Calculated properties

crystal  space group  method  cohesive energy by AFQMC [eV per atom]  share of the cohesive energy that comes from correlation [%]
monoclinic NbMg<sub>2</sub>N<sub>3</sub>  C2/c  AFQMC on cohesion (with the RPA's size correction)  5.34  46